Computed values

Q: What does r2SCAN+U give for NiNpO8Sc2 in C2/m?
A: The net moment is 0.08 μB per atom.

Task: estimate the MVS result for CdAlNO in Pmc21.
Answer: mean electron mass 0.25 electron masses